DFT results

Calculations on Li3N2H16B3 (space group P21, No. 4) with r2SCAN yield an energy above hull of 94 meV/atom, a cohesive energy of 3.25 eV/atom and a density of 0.82 g/cm³. With r2SCAN+rVV10, we obtain for a film of PtCoO2(01-12) [R-3m] on Ga2O3(100) [C2/m] (remark: this method failed a lab check: work of separation) a work of separation of 1.63 J/m². Calculations on Hf2TiSe3Te3 (space group P3m1) (at 1 GPa) with rev-vdW-DF2 yield a density of states within about 0.2 eV of the Fermi level of 0.291 states/eV per atom. With r2SCAN, we obtain for MoTaC (space group C2/m, No. 12) a bulk modulus of 272 GPa. With r2SCAN+U, we obtain for MnYTeO6 (space group C2/c, No. 15) an electron density of states mass of 15 m_e, an effective density of conduction states at 300 K of 1.5e+21 per cm³, a distance to the next conduction band of its spin of 0.00 eV, a hole mass of 16 m_e, a hole density of states mass of 16 m_e and an effective density of valence states at 300 K of 1.6e+21 per cm³. With r2SCAN+U, we obtain for CaPu4O12 (space group C2/m) an electrons per atom (filled shells, Pu 6d) of 1.5, a band centre from the valence band top (filled shells, Pu 6d) of -3.85 eV, an electrons per atom (filled shells, Pu 5f) of 4.8, a band centre from the valence band top (filled shells, Pu 5f) of -2.04 eV, an electrons per atom (filled shells, O 2p) of 4.5 and a band centre from the valence band top (filled shells, O 2p) of -3.01 eV. With HSE06, we obtain for Pa2Ac3N5S2 (space group I4/mmm, No. 139) a calculated least direct gap of 1.94 eV, a calculated band gap with spin-orbit coupling of 1.42 eV and a calculated least direct gap with spin-orbit coupling of 1.42 eV. Calculations on copper(II) bromide (space group C2/m, No. 12) with r2SCAN+rVV10 yield a rms displacement along one axis at 0 K (Cu) of 0.055 Å and a rms displacement along one axis at 0 K (Br) of 0.051 Å.